{"formula": "Sr2PtGe", "sg": "P21/m", "xc": "r²SCAN", "mean Bader charge on strontium atoms [e]": 1.34, "mean Bader charge on platinum atoms [e]": -1.63, "mean Bader charge on germanium atoms [e]": -1.05}
{"formula": "CeNaClF4", "sg": "C2/m", "xc": "r²SCAN", "calculated bandgap [eV]": 1.15}